PtCoSi2 (Pmc21, orthorhombic)
functional: PET-OMat-S (machine-learned potential)
unit cell volume: 107.6 Å³
number of formula units Z: 2

In2O3 (C2/m, monoclinic)
functional: r2SCAN meta-GGA
unit cell volume: 367.3 Å³
number of atoms in the cell: 30
volume per atom: 12.24 Å³

Zr4NiCo (I422, tetragonal)
functional: r2SCAN meta-GGA
unit cell volume (12 atoms): 218.8 Å³

Ta3Cr3N (Fd-3m, cubic)
functional: r2SCAN meta-GGA
unit cell volume (112 atoms): 1484 Å³
volume per atom: 13.25 Å³

Na4CaSi2Se6 (C2, monoclinic)
functional: r2SCAN meta-GGA
unit cell volume (Z = 2): 644.5 Å³

Li2ZrN2 (P-3m1, trigonal)
functional: DFT-LDA
unit cell volume: 48.30 Å³
number of formula units Z: 1

La2WMoN6 (Pc, monoclinic)
functional: r2SCAN meta-GGA
unit cell volume: 262.4 Å³
number of atoms in the cell: 20

In3GaP3As (Amm2, orthorhombic)
functional: DFT (PBEsol)
unit cell volume: 394.3 Å³
number of formula units Z: 2